First-principles data

| compound | symmetry | case | method | remark | result |
|---|---|---|---|---|---|
| ZnCdMg14O16 | #47 | p-type transport | r2SCAN with spin–orbit coupling | - | highest power factor over relaxation time (300 K) 7.0 ×10¹⁰ W/(m K² s); highest power factor over relaxation time (600 K) 13 ×10¹⁰ W/(m K² s); highest power factor over relaxation time (900 K) 19 ×10¹⁰ W/(m K² s) |
| CdSbS2Br | C2/m | electrons | r2SCAN with spin–orbit coupling | - | highest power factor over relaxation time (300 K) 14 ×10¹⁰ W/(m K² s); highest power factor over relaxation time (600 K) 26 ×10¹⁰ W/(m K² s); highest power factor over relaxation time (900 K) 33 ×10¹⁰ W/(m K² s) |
| CrO2F2 | #14 | n-type conduction | HSE06 with spin–orbit coupling | The electrons are so heavy that they may hop rather than move in bands, which the calculation assumes | highest power factor over relaxation time (300 K) 11 ×10¹⁰ W/(m K² s); highest power factor over relaxation time (900 K) 10 ×10¹⁰ W/(m K² s) |
| CdHgMg2S4 | #121 | n-type conduction | HSE06 with spin–orbit coupling | - | highest power factor over relaxation time (300 K) 1.9 ×10¹⁰ W/(m K² s); highest power factor over relaxation time (600 K) 5.2 ×10¹⁰ W/(m K² s); highest power factor over relaxation time (900 K) 9.3 ×10¹⁰ W/(m K² s) |
| AuInO2 | R-3m | electrons | r2SCAN with spin–orbit coupling | The undoped crystal's own electrons and holes change the coefficient by 10 μV/K or more up to 10¹⁸ per cm³ at 300 K, up to 10¹⁹ at 600 K and up to 10²⁰ at 900 K, and the second set's often at heavier doping and lower temperature too. Those values, of which some even have their sign reversed, hang on the gap, and on giving electrons and holes the same relaxation time. r2SCAN usually makes a gap too narrow. HSE06 gives these bands a gap of 0.95 eV | highest power factor over relaxation time (300 K) 2.8 ×10¹⁰ W/(m K² s); highest power factor over relaxation time (600 K) 7.3 ×10¹⁰ W/(m K² s); highest power factor over relaxation time (900 K) 13 ×10¹⁰ W/(m K² s) |
| wolframite-type GaTaO4 | P2/c | electrons | HSE06 with spin–orbit coupling | - | highest power factor over relaxation time (with a coefficient of at least 100 microvolt per K, 300 K) 9.3 ×10¹⁰ W/(m K² s) |
| As2Se2S | #12 | n-type conduction | HSE06 with spin–orbit coupling | - | highest power factor over relaxation time (300 K) 5.6 ×10¹⁰ W/(m K² s); highest power factor over relaxation time (600 K) 16 ×10¹⁰ W/(m K² s) |
| TaON | #109 | p-type transport | r2SCAN with spin–orbit coupling | - | highest power factor over relaxation time (300 K) 6.9 ×10¹⁰ W/(m K² s); highest power factor over relaxation time (600 K) 26 ×10¹⁰ W/(m K² s); highest power factor over relaxation time (900 K) 52 ×10¹⁰ W/(m K² s) |
| PbSb2O6-type SrSb2O6 | - | p-type transport | HSE06 with spin–orbit coupling | The holes are so heavy that they may hop rather than move in bands, which the calculation assumes | highest power factor over relaxation time (300 K) 19 ×10¹⁰ W/(m K² s); highest power factor over relaxation time (600 K) 23 ×10¹⁰ W/(m K² s); highest power factor over relaxation time (900 K) 24 ×10¹⁰ W/(m K² s) |
| Ga2ZnTeSe3 | #1 | p-type transport | r2SCAN with spin–orbit coupling | - | highest power factor over relaxation time (with a coefficient of at least 100 microvolt per K, 300 K) 5.5 ×10¹⁰ W/(m K² s); highest power factor over relaxation time (with a coefficient of at least 100 microvolt per K, 600 K) 25 ×10¹⁰ W/(m K² s) |
| Ag2BaSiSe4 | #121 | p-type transport | r2SCAN with spin–orbit coupling | The undoped crystal's own electrons and holes change the coefficient by 10 μV/K or more up to 10¹⁸ per cm³ at 900 K, and the second set's often at heavier doping and lower temperature too. Those values hang on the gap, and on giving electrons and holes the same relaxation time. r2SCAN usually makes a gap too narrow. HSE06 gives these bands a gap of 1.21 eV | highest power factor over relaxation time (with a coefficient of at least 100 microvolt per K, 600 K) 7.5 ×10¹⁰ W/(m K² s); highest power factor over relaxation time (with a coefficient of at least 100 microvolt per K, 900 K) 15 ×10¹⁰ W/(m K² s) |
| Ga2GeSe | #122 | p-type transport | r2SCAN with spin–orbit coupling | The undoped crystal's own electrons and holes change the coefficient by 10 μV/K or more up to 10¹⁸ per cm³ at 900 K, and the second set's often at heavier doping and lower temperature too. Those values hang on the gap, and on giving electrons and holes the same relaxation time. r2SCAN usually makes a gap too narrow. HSE06 gives these bands a gap of 1.14 eV | highest power factor over relaxation time (with a coefficient of at least 100 microvolt per K, 300 K) 15 ×10¹⁰ W/(m K² s) |